Calculated properties

Crystal; Space group; Functional; Unit-cell volume (14 atoms) [Å³]; Volume per atom [Å³]
Ca2AlIn3O8; Pm; DFT-r2SCAN; 182.6; 13.04